DFT results

Q: What does r2SCAN give for orthorhombic MgBe4S2Se3 (Imm2)?
A: The CBM effective mass is 0.41 mₑ.

Task: estimate the r2SCAN result for rhombohedral Ga3B2NAs4 (R3m).
Answer: lowest optical-branch frequency at the BZ center (negative for an imaginary mode) 55.22 cm-1